| Compound | Symmetry | System | Method | Effective mass of electrons [m₀] |
|---|---|---|---|---|
| U₂Cs₂S₅ | Cmce | - | r2SCAN+rVV10 | 9.30 |
| Mo₃TiK₂O₁₂ | R-3m | - | DFT (r2SCAN) | 1.40 |
| C₄H₈Li₂N₈O₁₀ | P-1 | - | r2SCAN+rVV10 | 7.20 |
| sodium indate | I-42d | - | r2SCAN+rVV10 | 0.32 |
| BiY₃K₄O₈ | R-3m | - | DFT (r2SCAN) | 1.60 |
| SnSr₂S₄ | Ama2 | - | r2SCAN+rVV10 | 0.57 |
| WBaN₃ | C2/m | - | DFT (r2SCAN) | 2.80 |
| GeC | P3m1 | - | GFN1-xTB (tight binding) | 0.35 |
| MnSc2PuO8 | Cmmm | - | DFT (r2SCAN) | 1.60 |
| Ag₂LaLiP₂ | P-3m1 | - | mTASK | 0.23 |
| C₂Cl₆Zn | P2₁/c | pressure: 2 GPa | DFT (LDA) | 1.01 |
| SnNpK₂S₄ | P2/m | - | r2SCAN+rVV10 | 7.30 |